Calculated properties

formula; space group; case; theory; direction-averaged surface stress (tensile positive) [N/m]
Heusler Pd2ZrAl; Fm-3m; (111) surface, ending in half a plane of Al over Pd; r2SCAN; 0.6
Sc6FeSb2; P-62m; (10-10) surface, ending in Sc over Sb; r2SCAN; -0.1
Cr2Te3 (10-10) surface; #163; outermost layer a half-occupied layer of Cr2Te4, subsurface Cr3Te4; r2SCAN; 0.2
Cu3Si (101) surface; #139; outermost layer a half-occupied layer of Cu, subsurface Si, Cu and Cu; r2SCAN; 1.1
Ba3Au2; R-3; (10-11) surface, ending in BaAu over Ba; r2SCAN; 0.0
AgPtF5; C2/c; (11-1) surface, ending in Ag over F; r2SCAN; -0.1
SrAu2O4; I41/a; (121) surface, ending in half a plane of Au over O; r2SCAN; 0.8
Cd2ZnTe2Se (310) surface; #36; outermost layer CdTe, subsurface CdZnTeSe; r2SCAN+rVV10; 0.2